First-principles data

r2SCAN meta-GGA run on Co2C (Pnnm), -1.5% biaxial strain in the (001) plane finished: lowest optical phonon at the zone centre (negative if imaginary) = 152.8 cm⁻¹
SevenNet-l3i5 (machine-learned potential) run on SrCaAuGa (R3m) finished: lowest optical phonon at the zone centre (negative if imaginary) = 64.28 cm⁻¹
PET-OMat-S (machine-learned potential) run on D022 VNi3 finished: lowest optical phonon at the zone centre (negative if imaginary) = 202.8 cm⁻¹
r²SCAN+D3(BJ) run on Ge3S2Se4 (P-3m1) finished: lowest optical phonon at the zone centre (negative if imaginary) = 20.18 cm⁻¹
HSE06 hybrid DFT run on Mg3Mn3Se4Te2 (P3m1), +3% biaxial strain in the (0001) plane, other dimensions held (remark: not the ground state) finished: lowest optical phonon at the zone centre (negative if imaginary) = 26.09 cm⁻¹
HSE06 hybrid DFT run on ZrPt4Sn (F-43m) finished: lowest optical phonon at the zone centre (negative if imaginary) = -80.13 cm⁻¹
r2SCAN meta-GGA run on ZnSnAsSb (Cc) finished: lowest optical phonon at the zone centre (negative if imaginary) = 56.14 cm⁻¹
DFT (PBEsol) run on ScRhAu2 (P4/mmm) finished: lowest optical phonon at the zone centre (negative if imaginary) = 98.86 cm⁻¹, resistivity from phonons at 300 K (in the basal plane) = 14.38 μΩ cm, resistivity from phonons at 300 K (along c) = 28.90 μΩ cm, electron-phonon coupling constant λ = 0.150, electrons' mean free path at 300 K = 38.57 nm
PET-OMat-S (machine-learned potential) run on Rb2Mg2SbBi (P4mm) finished: lowest optical phonon at the zone centre (negative if imaginary) = 55.18 cm⁻¹, mean lattice thermal conductivity at 300 K = 1.751 W/(m K), lattice thermal conductivity across the c axis at 300 K = 2.308 W/(m K), lattice thermal conductivity along the c axis at 300 K = 0.638 W/(m K), mean lattice thermal conductivity at 300 K with a single isotope of each element = 1.781 W/(m K)
r2SCAN meta-GGA run on rock-salt CaO (Fm-3m), -2% biaxial strain in the (110) plane finished: lowest optical phonon at the zone centre (negative if imaginary) = 293.8 cm⁻¹
PET-OMat-S (machine-learned potential) run on Ca2PdSe (R-3m) finished: lowest optical phonon at the zone centre (negative if imaginary) = 87.41 cm⁻¹, mean lattice thermal conductivity at 300 K = 1.822 W/(m K), lattice thermal conductivity across the c axis at 300 K = 1.690 W/(m K), lattice thermal conductivity along the c axis at 300 K = 2.086 W/(m K), mean lattice thermal conductivity at 300 K with a single isotope of each element = 1.848 W/(m K)
r2SCAN meta-GGA run on Zn2SnSiN4 (I-4), -1% biaxial strain in the (001) plane finished: lowest optical phonon at the zone centre (negative if imaginary) = 161.6 cm⁻¹, mean electronic relative permittivity = 5.672, long-wavelength refractive index (mean over directions) = 2.382